First-principles data

When Ag3B5O9 [P212121, #19] is calculated with HSE06 hybrid DFT, the calculated band-gap energy is 3.25 eV.
We ran HSE06 hybrid DFT on Ag2HgSnSe2S2 [C2, #5] and found that its calculated band-gap energy is 0.75 eV.
We ran DFT (PBEsol) on MoCuAl [P4/nmm, #129] and found that its D(E) averaged from about 0.2 eV below to about 0.2 eV above E_F is 0.395 states/eV per atom, its arithmetic mean of the Voigt and Reuss shear moduli is 84.61 GPa, its Young's modulus (Voigt–Reuss–Hill average) is 217.7 GPa, its C11 is 263.6 GPa, its C12 is 113.3 GPa and its C13 is 126.7 GPa.
We ran r2SCAN meta-GGA on Pb2P2S6 [P21/c, #14] and found that its rigidity modulus is 16 GPa and its Young's modulus of elasticity is 41 GPa.
When SbTeBr [P3m1, #156] is calculated with r2SCAN+rVV10, the calculated band-gap energy is 0.99 eV.
We ran r2SCAN meta-GGA on Zr2Mo [C2/m, #12] and found that its avg. Bader charge (Zr) is 0.75 e and its avg. Bader charge (Mo) is -1.50 e.
When a Ge-on-B substitution (Ge_B) in Zn4B6O13 [I-43m, #217] (under the most favorable growth conditions for the defect) is calculated with r2SCAN with HSE06 band edges, the energy of formation for net charge -1 with the electron chemical potential at the VBM is 8.16 eV.
When Ca4AgSnN2 [Amm2, #38] (uniaxial strain ε = +1.2% along [001]) is calculated with r2SCAN meta-GGA, the V/N is 21.5 A^3/atom.
When a sheet of HfNbS2Te2 [P2/m] (2 layers) is calculated with r2SCAN+D3(BJ), the ⟨d_NN⟩ is 2.604 Å, the thickness between the outermost atoms is 10.35 Å and the mean interlayer distance is 6.522 Å.
We ran r2SCAN meta-GGA on AgInS2 [Pna21] and found that its zz component of the Ag electric-field-gradient tensor in its principal axis system is 1.66 ×10²¹ V/m², its Ag quadrupolar asymmetry parameter η_Q is 0.49, its zz component of the In electric-field-gradient tensor in its principal axis system is -0.96 ×10²¹ V/m², its In quadrupolar asymmetry parameter η_Q is 0.80, its absolute value of the nuclear quadrupole coupling constant of indium is 17.9 MHz and its highest nuclear quadrupole resonance frequency of indium is 2.83 MHz.
When BaCa2MoN4 [Pbca, #61] is calculated with r2SCAN meta-GGA, the d_NN(Mo–N) is 1.85 Å, the d_NN(Ca–N) is 2.35 Å and the d_NN(Ba–N) is 2.71 Å.
When cubic GaN is calculated with r2SCAN meta-GGA, the d_NN(Ga–N) is 1.95 Å.
We ran r2SCAN meta-GGA on ScHf2CuAu2Zn3 [Amm2, #38] and found that its bare plasma frequency ω_pl is 3.54 eV, its Fermi-surface rms average of v_F is 3.90 ×10⁵ m/s, its ρλ is 16.9 ×10⁻¹⁶ Ω m², its minimum plasma frequency is 1.95 eV, its ħω_p (max) is 5.35 eV and its resistivity × MFP along the best axis is 8.54 ×10⁻¹⁶ Ω m².
We ran r2SCAN+U on ZnNiSi2O6 [C2/c, #15] and found that its elastic stiffness C46 is 6.0 GPa.
We ran r2SCAN with HSE06 band edges on a vacancy on the P sublattice (V_P) in SrSi7P10 [P1, #1] (at (0.55, 0.16, 0.91), Wyckoff 1a) and found that its emission FWHM at 300 K for hole capture in charge state 0 is 0.29 eV.
When ThSe2I2 [P-1, #2] is calculated with r2SCAN+rVV10, the distance between nearest selenium atoms is 2.36 Å, the d_NN(Th–Se) is 2.96 Å and the d_NN(Th–I) is 3.16 Å.
We ran r2SCAN meta-GGA on Ca7Sn3O2 [Cmmm, #65] and found that its Re(ε) at 633 nm is 5.8 and its imaginary dielectric function ε_2(633 nm) is 12.
We ran r2SCAN meta-GGA on CoBe [Pm-3m] and found that its maximum local magnetic moment is 0.51 μB, its μ_0M is 0.31 T, its absolute spin polarisation at the Fermi level is 64 % and its energy of the lowest non-ferromagnetic order relative to the ferromagnetic state is 13 meV per magnetic atom.
When Cu2SiO5 [P-1, #2] is calculated with r2SCAN meta-GGA, the formation energy per atom is -1.44 eV atom⁻¹.
When a random substitutional alloy of Y0.933Ni0.067N [Fm-3m, #225] is calculated with r2SCAN meta-GGA, the ΔH_mix is 58.4 meV atom⁻¹, the mixing enthalpy interaction parameter is 1.877 eV per shared site, the net spin magnetic moment per atom is 0.05 Bohr magnetons per atom, the crystal density is 5.82 g/cm^3 and the excess volume relative to Vegard's law is 1.6 %.
We ran r2SCAN meta-GGA on Ti6NiGa2 [P-62m] (remark: With all its spins parallel, the crystal lies 35 meV per spin above this order in r2SCAN, which is far less than in the model. So its spins don't follow the model, and none of these values can be relied on) and found that its paramagnetic Curie–Weiss temperature is -339 K.
When Zr3Ni [P4/mmm, #123] is calculated with r2SCAN meta-GGA, the rigidity modulus is 45.0 GPa, the Young's modulus of elasticity is 119 GPa, the transverse contraction ratio is 0.33, the crystal density is 7.05 g/cm^3, the bulk modulus of elasticity is 113 GPa and the universal anisotropy is 0.43.
When Co5B16 [Pmma, #51] is calculated with r2SCAN meta-GGA, the distance between nearest boron atoms is 1.64 Å and the d_NN(Co–B) is 1.96 Å.
When Ta5Ge3C [P63/mcm, #193] is calculated with r2SCAN meta-GGA, the calculated band-gap energy is 0.00 eV.
We ran r2SCAN+rVV10 with HSE06 band edges on Sn on Cd's site in Cd2SnSiAs4 [I-4] (site 2a at 0 0 0, in the growth that favours it most) and found that its midgap formation energy is 0.42 eV.
When C12H8Cl2CoN4S2 (100) [P-1, #2] (terminated by H over Cl, a half-occupied layer of C, H, C, CS (out of C2HS), 2 C, N, a half-occupied layer of H and CHN, from the bulk band edges) is calculated with HSE06 hybrid DFT, the CBM depth below vacuum is 2.82 eV.
When Ca2Pt6As [C2/m] is calculated with r2SCAN meta-GGA, the number of electrons in occupied 5d states per Pt atom is 9.1, the E_F-referenced center of mass of the occupied Pt 5d partial DOS is -3.23 eV, the number of electrons in occupied 4s states per As atom is 1.6, the E_F-referenced center of mass of the occupied As 4s partial DOS is -12.58 eV, the number of electrons in occupied 4p states per As atom is 3.5 and the E_F-referenced center of mass of the occupied As 4p partial DOS is -5.42 eV.
When YNiGa [P63/mmc, #194] is calculated with DFT (PBEsol), the arithmetic mean of the Voigt and Reuss shear moduli is 31.30 GPa, the Young's modulus (Voigt–Reuss–Hill average) is 84.61 GPa, the C11 is 161.2 GPa, the C12 is 108.8 GPa, the C13 is 75.67 GPa and the C33 is 89.39 GPa.
When TiNb6Mn2 [C2/m] is calculated with r2SCAN meta-GGA, the distance between nearest niobium atoms is 2.72 Å and the d_NN(Ti–Mn) is 2.78 Å.
We ran r2SCAN meta-GGA on Hf4AuGaN2 [P-6m2] and found that its bulk modulus B is 180 GPa.
When Tl3Hg2ZnF9 [P-3m1] is calculated with r2SCAN meta-GGA, the number of electrons in occupied 3d states per Zn atom is 9.9, the centroid of the occupied Zn 3d PDOS (E_VBM = 0) is -3.47 eV, the number of electrons in occupied 2p states per F atom is 5.7 and the centroid of the occupied F 2p PDOS (E_VBM = 0) is -2.91 eV.
We ran r2SCAN+rVV10 on Ge0.46As0.18Se0.36 glass (remark: a learned potential made the glass; its conductivities tend to be high) and found that its Cahill–Pohl κ_min at 300 K is 0.39 W/m·K, its κ_min (Cahill-Pohl, high-T limit) is 0.40 W/m·K, its longitudinal speed of sound is 2.98 km/s and its transverse sound velocity is 1.69 km/s.